Task: estimate the HSE06+SOC result for electron carriers in YAgP2S6 (P-31c).
Answer: largest ratio of power factor to scattering time at 300 K 19 ×10¹⁰ W/(m K² s), largest ratio of power factor to scattering time at 600 K 34 ×10¹⁰ W/(m K² s) and largest ratio of power factor to scattering time at 900 K 44 ×10¹⁰ W/(m K² s)

Q: What does DFT-r2SCAN give for ordered Hf0.5Zr0.5Ru2Si (P4/mmm)?
A: The average volume per atom is 14.6 A^3/atom.

Q: What does DFT-r2SCAN give for CrCo2Zn (P4/mmm)?
A: The incompressibility is 142 GPa.

Task: estimate the DFT-r2SCAN result for FeNiAs4 (P2/m).
Answer: incompressibility 127 GPa

Q: What does DFT-r2SCAN give for Tb2RuB6 (Pbam)?
A: The 5d-projected local density of states at the Fermi level per eV per terbium atom is 0.19, the 4d-projected local density of states at the Fermi level per eV per ruthenium atom is 0.14 and the 2p-projected local density of states at the Fermi level per eV per boron atom is 0.033.

Task: estimate the r2SCAN+rVV10 result for MgBi2 (I4122).
Answer: average volume per atom 32.9 A^3/atom

Task: estimate the r2SCAN+U result for orthorhombic Ca3Mn2O7 (Cmc21).
Answer: pressure derivative of the band gap 24.7 meV/GPa, calculated dE_g/d ln V -4.06 eV, calculated change in the smallest direct energy gap per unit volumetric strain -4.06 eV, logarithmic volume derivative of the magnetic moment 0.50 and modulus of hydrostatic compression 164 GPa

Task: estimate the r2SCAN with HSE06 band edges result for N(Se) in chalcopyrite CuGaSe2.
Answer: transition level ε(0/-1) measured from the VBM 0.05 eV and transition level ε(0/-1) measured down from the CBM 1.30 eV

Q: What does r2SCAN+U give for RbCa2CeCl8 (P2/m)?
A: The magnetic polarization J is 0.031 T.

Task: estimate the DFT-r2SCAN result for AgSnO(AsO4) (C2/c).
Answer: EFG Vzz (Ag) 9.03 ×10²¹ V/m², Ag-site field-gradient asymmetry parameter 0.88, EFG Vzz (Sn) -21.4 ×10²¹ V/m², Sn-site field-gradient asymmetry parameter 0.29, EFG Vzz (As) -1.72 ×10²¹ V/m² and As-site field-gradient asymmetry parameter 0.90

Task: estimate the r2SCAN+SOC result for the (110) surface of Ta2NbWC4 (P4mm) (11.1 Å film) (remark: doubtful: it includes the strain energy of another functional's geometry).
Answer: surface energy σ 1.47 J/m²

Task: estimate the r2SCAN+rVV10 result for In2SnSe5 (P1).
Answer: mean Bader effective charge QB of In 1.11 e, mean Bader effective charge QB of Sn 1.23 e and mean Bader effective charge QB of Se -0.69 e